| Crystal | Symmetry | Method | Result |
|---|---|---|---|
| LuAgLi2Cl6 | P312 | r2SCAN | volume of the conventional unit cell (10 atoms) 223.4 Å³; volume per atom 22.34 Å³ |
| CdMn3Se4 | P3m1 | PBE | cell volume 215.0 Å³; number of formula units Z 1 |
| WNbTaSi6 | P2 | AM05 | unit cell volume (9 atoms) 125.1 Å³; volume per atom 13.90 Å³ |
| ordered In0.5Al0.5Sb | P-4m2 | SCAN | volume of the unit cell 127.4 Å³; number of atoms in the cell 4 |
| K2TeBr6 | I4/m | HSE06 | conventional cell volume (Z = 2) 642.1 Å³ |
| TiTa3C4 | Cmmm | PBE | unit cell volume (Z = 2) 175.8 Å³ |
| selenium (Se) | C2/m | rVV10 | unit cell volume 115.7 Å³; number of atoms in the cell 4 |
| Sn6AuPd8 | R-3 | PET-OMat-S (machine-learned potential) | volume of the conventional unit cell (hexagonal axes, 45 atoms) 896.5 Å³ |